Crystal, Symmetry, Theory, Remark, Result
I4/mcm Mo5Si3(100) on I4/mmm Ca4Sb2O(001), -, r2SCAN+rVV10, this method failed a lab check: work of separation, interface separation energy 1.60 J/m2
MgCr₄S₈, "R3m, No. 160", r²SCAN, -, "per-atom electron population of the occupied Cr(3d) states 4.7; chromium 3d band centre (filled states only, Fermi level at zero) -2.32 eV; per-atom electron population of the occupied S(3p) states 4.7; sulfur 3p band centre (filled states only, Fermi level at zero) -2.92 eV"
La₃Rh₂Si₄, "C2/m, No. 12", r²SCAN, -, spectral reflectance R(λ) at 450 nm 47 %; spectral reflectance R(λ) at 550 nm 43 %; spectral reflectance R(λ) at 633 nm 46 %; spectral reflectance R(λ) at 650 nm 47 %
Sr6ZrO8, Fm-3m, r²SCAN, -, enthalpy of formation -3.17 eV atom⁻¹